DFT results

Crystal & Space group & experiment & Theory & Molar heat capacity at constant volume at 50 K [J/(mol K)] & Molar heat capacity at constant volume at 100 K [J/(mol K)] & Molar heat capacity at constant volume at 200 K [J/(mol K)] & Molar heat capacity at constant volume at 298 K [J/(mol K)] & Molar heat capacity at constant volume at 600 K [J/(mol K)] & Molar heat capacity at constant volume at 1000 K [J/(mol K)] \\
\hline
BaMn$_2$O$_4$ & No. 11 & - & r²SCAN+U & 24.5 & 60.9 & 112.7 & 138.6 & 163.8 & 170.8 \\
BaNb$_8$O$_{14}$ & No. 55 & - & DFT-r2SCAN & 48 & 161 & 352 & 446 & 536 & 559 \\
4H-SnS2 & P63mc & SnS2 (P-3m1): heat capacity = 70.1 J/(mol K) (298.15 K) & r²SCAN+rVV10 & 15.3 & 37.5 & 60.6 & 67.8 & 72.9 & 74.1 \\
Na$_2$AgF$_4$ & No. 14 & - & DFT-r2SCAN & 34.3 & 86.1 & 137.9 & 156.1 & 169.4 & 172.9 \\
Sr$_3$SiP$_4$ & No. 62 & - & DFT-r2SCAN & 52.0 & 112.8 & 164.0 & 180.8 & 194.4 & 197.6 \\
NaTbO$_2$ & No. 141 & - & DFT-r2SCAN & 15.2 & 38.8 & 70.8 & 84.0 & 95.2 & 98.0 \\
G-phase Sc$_6$Co$_{16}$Si$_7$ & - & - & DFT-r2SCAN & 78 & 316 & 563 & 644 & 702 & 716 \\
Hf$_2$Pt$_2$InBi & No. 122 & - & DFT-r2SCAN & 60.6 & 114.0 & 139.2 & 144.6 & 148.2 & 149.4 \\
Na$_2$MgCl$_4$ & No. 55 & - & DFT-r2SCAN & 49.7 & 112.0 & 154.0 & 164.5 & 172.2 & 173.6 \\
NiCrTiS4 & Imma & - & DFT-r2SCAN & 26.6 & 78.4 & 135.1 & 154.7 & 169.4 & 172.9 \\
CuSCN (copper thiocyanate) & No. 186 & - & DFT-r2SCAN & 22.0 & 44.4 & 67.2 & 77.2 & 88.4 & 93.6 \\
Ba3Sb2S7 & C2/c & - & r²SCAN+rVV10 & 108 & 196 & 260 & 280 & 294 & 298 \\
Ag$_2$BeGeSe$_4$ & No. 82 & - & DFT-r2SCAN & 76.0 & 128.8 & 169.6 & 184.0 & 195.2 & 197.6 \\
Ni2FeRhO6 & R3 & - & r²SCAN+U & 15 & 63 & 148 & 191 & 232 & 243 \\
Ba2SrBi2 & P-3m1 & - & r²SCAN+rVV10 & 87.0 & 113.0 & 121.5 & 123.5 & 124.5 & 124.5 \\
Ba$_5$B$_4$TeO$_{14}$ & No. 128 & - & DFT-r2SCAN & 108 & 216 & 343 & 418 & 526 & 566 \\
Sr$_2$GdSbO$_6$ & No. 14 & - & DFT-r2SCAN & 42 & 101 & 170 & 203 & 235 & 244 \\
SnClF (tin(II) chloride fluoride) & No. 62 & - & r²SCAN+rVV10 & 28.2 & 49.2 & 65.4 & 70.2 & 73.5 & 74.4 \\
V2Te2O7F2 & P-1 & - & r²SCAN+U+rVV10 & 42 & 109 & 199 & 246 & 298 & 313 \\
MnMoSe$_4$ & No. 187 & - & r²SCAN+rVV10 & 35.4 & 85.8 & 126.6 & 138.6 & 147.0 & 148.8 \\
Sc$_2$SiO$_5$ (scandium oxyorthosilicate) & No. 141 & - & DFT-r2SCAN & 13.6 & 48.8 & 106.4 & 139.2 & 178.4 & 191.2 \\
SrHo2S4 & Pnma & - & DFT-r2SCAN & 49.7 & 105.7 & 149.8 & 162.4 & 171.5 & 173.6 \\
LiGdCl$_4$ & No. 88 & - & DFT-r2SCAN & 43.8 & 91.2 & 128.4 & 139.2 & 147.0 & 148.8 \\
KMnCl$_3$·2H$_2$O & No. 2 & - & r²SCAN+U & 62 & 120 & 169 & 192 & 220 & 236 \\
LaCrSe$_3$ & No. 62 & - & DFT-r2SCAN & 40.5 & 85.5 & 112.0 & 119.0 & 123.0 & 124.0 \\
RuSbO4 & I41md & - & DFT-r2SCAN & 9.6 & 37.2 & 82.2 & 108.6 & 136.8 & 144.6 \\
Ca$_5$In$_2$Sb$_6$ & No. 55 & - & r²SCAN+rVV10 & 140 & 247 & 302 & 313 & 321 & 324 \\
Ca2MnRhO6 & P21/m & - & r²SCAN+U & 18 & 71 & 155 & 196 & 234 & 244 \\
LiSrP & No. 194 & - & DFT-r2SCAN & 17.1 & 38.4 & 59.4 & 66.9 & 72.6 & 74.1 \\
La$_4$O$_4$Se$_3$ & No. 38 & - & DFT-r2SCAN & 74 & 151 & 221 & 246 & 266 & 272 \\
Sr$_4$Ta$_2$O$_9$ & No. 165 & - & DFT-r2SCAN & 64 & 146 & 249 & 302 & 352 & 366 \\
Ba3Sc2WO9 & P-3m1 & - & DFT-r2SCAN & 61 & 148 & 253 & 303 & 352 & 366 \\